crystal, symmetry, theory, optimally tuned short-range exact-exchange fraction [%], position variance ⟨r²⟩ − ⟨r⟩² of the tuning Wannier function [Å²]
mullite-type Al4Bi2O9, -, an optimally tuned hybrid (PBE-based), 33.2, 1.14
CuSi2P3, Cc, an optimally tuned hybrid (PBE-based), 21.6, 3.03